Computed values

1. NiCu2Zn [I4/mmm], spin-orbit: if heavy: phonons alone in r²SCAN, at 300 K phonon-limited electrical resistivity at 300 K 3.72 μΩ cm, electron λ_mfp (300 K, r2SCAN, any SOC correction applied) 20.8 nm